Computed values

r²SCAN predicts that monoclinic KTbP<sub>2</sub>O<sub>7</sub>·2H<sub>2</sub>O in P2<sub>1</sub>/c, #14 (remark: 4f levels left out) has a band gap pressure coefficient of 84.5 meV/GPa, a computed change in band gap per unit volumetric strain of -3.80 eV, a computed derivative of the smallest direct gap with respect to ln V of -3.82 eV and an inverse volume compressibility of 45.0 GPa.